1. CaRuIrP₂ (P3₂21, No. 154): r²SCAN (remark: metallic, and in good metals electrons carry most of the heat) bulk over shear modulus 2.48, longitudinal sound speed 5.55 km/s, transverse sound speed 2.84 km/s, mean sound speed 3.18 km/s, Debye temperature 364 K, minimum lattice thermal conductivity 0.92 W/(m K)
2. Tl₄ThSe₄ (C2/m, No. 12): r2SCAN+rVV10 calculated least direct gap with spin-orbit coupling 1.56 eV
3. BiMgO3 (Pnma): r2SCAN+SOC (remark: The undoped crystal's own electrons and holes change the coefficient by 10 μV/K or more up to 10²¹ per cm³ at 300 K, up to 10²¹ at 600 K and up to 10²¹ at 900 K, and the second set's often at heavier doping and lower temperature too. Those values hang on the overlap, and on giving electrons and holes the same relaxation time. r2SCAN can close a real gap. HSE06 gives these bands no gap) undoped carriers of each sign (300 K) 3.5e+20 per cm³, undoped carriers of each sign (600 K) 7.5e+20 per cm³, undoped carriers of each sign (900 K) 1.2e+21 per cm³
4. Sm₃SbO₇ (Cmcm, No. 63): r²SCAN mean electron mass 0.58 electron masses